First-principles data

crystal & symmetry & functional & result & expt. \\
\hline
ordered Mg$_{0.5}$Zn$_{0.5}$ & P2$_{1}$3 & DFT-r2SCAN & ρ$_{calc}$ 4.11 g/cm³; cohesive energy per atom 1.59 eV per atom; electronic density of states at the Fermi level N(E$_{F}$) 0.193 per eV per atom & - \\
α-PbO2-type MnF$_{2}$ & - & r2SCAN+U & ρ$_{calc}$ 3.99 g/cm³ & density 3.99 g/cm³ (orthorhombic high-pressure phase (II), X-ray density, X-ray diffraction) \\
Zr2Mn4P3 & P-62m & DFT-r2SCAN & ρ$_{calc}$ 6.56 g/cm³; signed distance to the hull of all other phases (positive above) 26 meV/atom; cohesive energy per atom 4.73 eV per atom; electronic density of states at the Fermi level N(E$_{F}$) 0.44 per eV per atom & - \\
TeI & C2/m & r2SCAN+D4 & ρ$_{calc}$ 5.12 g/cm³; signed distance to the hull of all other phases (positive above) 34 meV/atom & density 5.56 g/cm³ (β, single crystal, X-ray density, X-ray diffraction) \\
Li$_{4}$ZnAs$_{2}$ & R3m & r2SCAN+rVV10 & ρ$_{calc}$ 3.76 g/cm³; signed distance to the hull of all other phases (positive above) 18 meV/atom; cohesive energy per atom 2.75 eV per atom & - \\
KTaTe$_{2}$ & R$\bar{3}$m & DFT-r2SCAN & ρ$_{calc}$ 6.80 g/cm³; electronic density of states at the Fermi level N(E$_{F}$) 0.42 per eV per atom & - \\
Lu$_{3}$C$_{2}$Cl & P$\bar{3}$m1 & DFT-r2SCAN & ρ$_{calc}$ 9.43 g/cm³; cohesive energy per atom 6.06 eV per atom & - \\
NbSeBr & R3m & DFT-r2SCAN & ρ$_{calc}$ 5.75 g/cm³; signed distance to the hull of all other phases (positive above) 3 meV/atom; cohesive energy per atom 4.53 eV per atom & - \\
BaPtGe3 & I4mm & r2SCAN+rVV10 & ρ$_{calc}$ 8.55 g/cm³; signed distance to the hull of all other phases (positive above) -83 meV/atom; cohesive energy per atom 4.80 eV per atom; electronic density of states at the Fermi level N(E$_{F}$) 0.30 per eV per atom & - \\
MgAuIn & F$\bar{4}$3m & DFT-PBEsol & ρ$_{calc}$ 8.41 g/cm³; electronic density of states at the Fermi level N(E$_{F}$) 0.39 per eV per atom & - \\
Na$_{8}$O$_{3}$(O$_{2}$) & Cmmm & DFT-r2SCAN & ρ$_{calc}$ 2.44 g/cm³; cohesive energy per atom 3.02 eV per atom & - \\
TlGeBr$_{2}$Cl & Cm & r2SCAN+rVV10 & ρ$_{calc}$ 4.86 g/cm³; signed distance to the hull of all other phases (positive above) 46 meV/atom; cohesive energy per atom 2.96 eV per atom & - \\